DFT results

formula; symmetry; case; theory; remark; result
YLuHgO2; I4mm; -; DFT-r2SCAN; -; near-Fermi-level density of states (DOS, window half-width ≈ 0.2 eV) 0.206 states/eV per atom
Pd2 Pt1 Sr1; #166; -; DFT-r2SCAN; -; resistivity–mean free path product along the worst axis 25.6 ×10⁻¹⁶ Ω m²
Li4 O6 Os1 Sn1; #5; -; DFT-r2SCAN; -; "nearest-neighbour bond length d(Os–O) 2.00 Å; nearest-neighbour bond length d(Li–O) 2.06 Å; nearest-neighbour bond length d(Sn–O) 2.07 Å"
Ga2 Mg1 Te4; #39; -; BLYP+D3(BJ); doubtful: it includes the strain energy of another functional's geometry; formation energy from the elements -0.5 eV/atom
YCo2SiP; I4mm; -; DFT-r2SCAN; -; "yttrium electric field gradient (Vzz) -3.01 ×10²¹ V/m²; EFG asymmetry (Y) 0.00; cobalt electric field gradient (Vzz) -2.21 ×10²¹ V/m²; EFG asymmetry (Co) 0.15; magnitude of CQ(Co) 22.5 MHz; frequency of the uppermost Co NQR line 4.80 MHz"
BiCuS; Pnma; -; DFT-r2SCAN; -; "Bi 6s electron count per atom (filled states) 1.9; band center ε_6s − EF of occupied Bi states -11.36 eV; Bi 6p electron count per atom (filled states) 2.9; band center ε_6p − EF of occupied Bi states -3.49 eV; Cu 3d electron count per atom (filled states) 9.7; band center ε_3d − EF of occupied Cu states -2.60 eV"
Br1 Cl6 K2 Mo1; #1; -; r²SCAN+U+rVV10; -; "nearest-neighbour bond length d(Mo–Cl) 2.35 Å; nearest-neighbour bond length d(Br–Cl) 2.83 Å; nearest-neighbour bond length d(K–Cl) 3.00 Å"
Ga5 Hf1 Ni2; #139; -; DFT-r2SCAN; -; "modulus of elasticity in shear 71.1 GPa; elastic modulus (E) 181 GPa; Poisson ratio (ν) 0.27; ρ 9.34 g cm⁻³; K 130 GPa; universal anisotropy factor AU 0.05"
Bi2 O5 Sr2; #11; F_O, site 4f at 0.19 0.51 0.93; DFT-HSE06; -; "(+/0) level relative to the valence band maximum 2.77 eV; (+/0) level's depth below the conduction band minimum 0.45 eV; (0/−) level relative to the valence band maximum 2.89 eV; (0/−) level's depth below the conduction band minimum 0.32 eV"
Ag1 I4 Li1 Pb1; #74; -; r²SCAN+rVV10; -; "energy above hull (E_hull) 21 meV per atom; cohesive energy Ec 2.72 eV/atom; ρ 5.47 g cm⁻³; SOC-corrected formation energy -0.713 eV/atom"
Ca1 F6 La1 Na1; #143; v_F^{×} (next to 1 Ca, 8 F, 2 La and 1 Na), 27-atom cell; r²SCAN+rVV10; -; "net magnetic moment of the simulation cell (spin only) 1 μ_B; maximum site-projected spin moment 0.086 μ_B"
Ga1 I7 Te1; #7; -; r²SCAN+rVV10; -; "effective mass of holes at 28° to the bc-plane normal 1.1 m_e; m*h,b 2.4 m_e; hole effective mass mh* at 6° to the [10−1] axis 4.8 m_e"
P1 Se3 Te3 Y8; #166; -; r²SCAN+rVV10; -; "spectral width of the indefinite-permittivity range 0.00 eV; avg. Im ε_inter for λ from 800 to 2500 nm 28"
Cd1 F6 Mo1 Tl2; #225; -; r²SCAN+U; -; "daylight transmittance of a 10 nm film 88 %; avg. Im ε_inter for λ from 800 to 2500 nm 4.4"
Bi4 In1 Te7; #164; -; N12-SX; -; near-Fermi-level density of states (DOS, window half-width ≈ 0.4 eV) 0.190 states/eV per atom
AgSnO(AsO4); C2/c; Dy on Ag's site; DFT-HSE06; "further charges may be stable; 4f levels left out"; "(2+/+) level relative to the valence band maximum 2.13 eV; (2+/+) level's depth below the conduction band minimum 0.17 eV; (+/0) level relative to the valence band maximum 2.25 eV; (+/0) level's depth below the conduction band minimum 0.04 eV"
SrAg2IrCl8; P2/m; -; r²SCAN+rVV10; -; Ir-projected spin moment magnitude from a calculation with spin-orbit coupling 0.20 μ_B
O1 Sc2; #164; -; DFT-r2SCAN; -; "modulus of elasticity in shear 75 GPa; elastic modulus (E) 184 GPa"
Al1 Nb14 Sn1; #123; -; DFT-r2SCAN; -; "Sn 5p electron count per atom (filled states) 2.8; band center ε_5p − EF of occupied Sn states -3.35 eV"
α-zinc diphosphide; -; (101) face, terminated by Zn (out of ZnP), with P (out of ZnP) and P beneath; DFT-r2SCAN; -; Δz of surface Zn (positive away from the slab center) -1.28 Å
Ca1 F6 Na2 Zn1; #225; -; PBEsol+D3; -; volume per atom 14 A^3/atom
Au2 Pt1 Sn4; #12; (20-1) face; RPBE; relaxed again to a volume 8% larger than its try's; "E_ads of CO (RPBE) -0.01 eV; E_ads of COOH (RPBE) -0.10 eV; DFT-RPBE adsorption energy of CO relative to that of COOH 0.08 eV"
BaSrPCl; R3m; -; PET-OMat-S (machine-learned potential); -; volume per atom 33 A^3/atom
Ti4CoAu; P4/mmm; -; DFT-r2SCAN; -; "saturation magnetisation μ_0M_s 0.060 T; spin polarization ratio at the Fermi level 4 %"
ordered Si0.5Ge0.1Sn0.4; #160; +1% biaxial strain in the (10-10) plane; DFT-PBEsol; -; volume per atom 26 A^3/atom
Hf1 Mg1 N2; #166; -; DFT-r2SCAN; -; mean energy of the longitudinal polar phonons 79 meV
Cl6 Mn2 Pb1; #162; +2% uniaxial strain along [0001]; RS-DDH; doubtful: the step to a band edge, which was taken from another method's bands, may not hold here; theoretical E_gap 4.8 eV
O8 Sc1 Se2 Tl1; #164; -; HSE06+BSE; doubtful: the result may have an error that comes from the set-up or the analysis; "binding energy Eb of the lowest-energy direct exciton 1.696 eV; lowest bright exciton energy 3.535 eV; onset energy of strong light absorption (abs. coeff. 10/μm) 4.346 eV"
Be (0001)/YB2 (10−11) interface; -; -; r²SCAN+rVV10; -; "work of interfacial separation per unit area 2.50 J/m²; Wad (capped at 2γ_metal) 2.50 J/m²; contact angle 75 deg; interface distance d_int 1.91 Å"
Cu9ZnAl2; P4/mmm; -; DFT-r2SCAN; -; "Cu 3d electron count per atom (filled states) 9.8; band center ε_3d − EF of occupied Cu states -3.45 eV; Zn 3d electron count per atom (filled states) 10; band center ε_3d − EF of occupied Zn states -7.72 eV; Al 3p electron count per atom (filled states) 2.8; band center ε_3p − EF of occupied Al states -4.17 eV"
Bi1 Ca4 O1 Sb1; #107; -; r²SCAN and r²SCAN+rVV10; signs depend on the cell's orientation; "linear electro-optic coefficient r13 2.39 pm/V; linear electro-optic coefficient r33 0.90 pm/V; linear electro-optic coefficient r51 0.41 pm/V"
ceria (ceric oxide); #225; -; r²SCAN + spin-orbit coupling; -; "magnitude of the valence-band spin splitting 0.00 meV; k-linear spin-splitting coefficient of the valence band 0.00 eV Å; energy separation of the spin-split conduction bands 0.00 meV; conduction-band spin-splitting coefficient α 0.00 eV Å"